Calculated properties

PBE+D3(BJ) gives ordered Sn<sub>0.75</sub>Si<sub>0.25</sub>Se<sub>2</sub> (P-3m1) a unit-cell volume of 292.6 Å³ and a number of atoms in the cell of 12.